DFT results

Within DFT-PBEsol, In2Ga4Al6As3P9 (space group P1) is found to have a conventional cell volume of 521.1 Å³ and a number of atoms in the cell of 24. Ca2Ni3Mn2O12 (space group C2/m) was studied in r²SCAN+U, where its conventional cell volume (38 atoms) equals 432.1 Å³. KYRuH6 (space group F-43m) was studied in DFT (LDA), where its conventional cell volume (Z = 4) equals 362.8 Å³. Within r²SCAN+rVV10, HgGa2SnAsP3 (space group Cm) is found to have a conventional cell volume (16 atoms) of 369.3 Å³. Within DFT (r2SCAN), Rb2CaCdF6 (space group P4/mcc) is found to have a conventional cell volume of 346.0 Å³, a number of formula units Z of 2 and a volume per atom of 17.30 Å³. Within PET-OMat-S (machine-learned potential), TiBiFe2O6 (space group R3) is found to have a conventional cell volume (hexagonal axes) of 364.6 Å³, a number of formula units Z of 3 and a volume per atom of 12.15 Å³. Ti4MnBeSi2 (space group I4/mcm) was studied in DFT (r2SCAN), where its conventional cell volume equals 453.1 Å³ and its number of formula units Z equals 4. cubic perovskite potassium iron(II) fluoride was studied in MACE-MPA-0 (machine-learned potential) (remark: not the ground state), where its conventional cell volume equals 74.82 Å³, its number of formula units Z equals 1 and its volume per atom equals 14.96 Å³.